LaTiO2N (Imma, #74); r2SCAN; net magnetic moment μ 0.00 μ_B/atom
double perovskite Sr2AlTaO6; r2SCAN; net magnetic moment μ 0.00 μ_B/atom
Rb2HfF6 (I4/m, #87); PBE0; net magnetic moment μ 0.00 μ_B/atom
Sr2YN2 (P-3m1, #164); r²SCAN+rVV10; net magnetic moment μ 0.00 μ_B/atom